Simulation summary

Task: estimate the r2SCAN meta-GGA result for Hf3TiP4 (#156).
Answer: bulk modulus 148 GPa

Task: estimate the r²SCAN+rVV10 result for SnNSe (#14).
Answer: heat of formation -0.26 eV/atom